compound & space group & functional & permittivity at 633 nm (ε1) & permittivity at 633 nm (ε2) \\
\hline
SrPd3Si2 & P6/mmm & r2SCAN & -4.6 & 11 \\
Zr5TiPd4 & P4/mmm & r2SCAN & -9.2 & 14 \\
MgPt5Ge & P4/mmm & r2SCAN & -2.7 & 26 \\
Y8PSe3S4 & R-3m & r2SCAN & -5.1 & 3.9 \\
YRuGa4 & Pmma & r2SCAN & 5.0 & 22 \\
Nb2AuAl & I4/mmm & r2SCAN & 3.5 & 26 \\
TaCu2Zn & P4mm & r2SCAN & -5.9 & 10 \\
LuNi2Al3 & P6/mmm & r2SCAN & -0.82 & 11 \\
InGa8 & I4/mmm & r2SCAN & -58 & 20 \\
Sc3RuPd2 & P4/mmm & r2SCAN & -3.3 & 12 \\
Ca2CuAu4Ga3 & P-4m2 & r2SCAN & -14 & 14 \\
La2MgRu2 & C2/c & r2SCAN & 5.0 & 23 \\
ordered ZrIn0.8Ga0.2 & P4/mmm & r2SCAN & 2.4 & 17 \\
La2Au3Al4Sb & P-4m2 & r2SCAN & 1.9 & 20 \\
TbAu2Al2 & P4/nmm & r2SCAN & -5.9 & 11 \\
RhSn & P63/mmc & r2SCAN & -9.2 & 13 \\
BaSnBi & Cmcm & r2SCAN+rVV10 & -0.60 & 17 \\
Pd5Al2Si & Pbam & r2SCAN & -4.2 & 12 \\
YPdAs & P-62m & r2SCAN & 11 & 17 \\
NiPdB & Fdd2 & r2SCAN & -2.0 & 18 \\
ZrCu2As2 & P-3m1 & r2SCAN & 9.3 & 15 \\
Fe5Ir & Cmmm & r2SCAN & -1.9 & 22 \\
MgCo3B2 & P6/mmm & r2SCAN & -3.0 & 14 \\
Sc2Ru5GaSi2 & P4/mbm & r2SCAN & 11 & 15 \\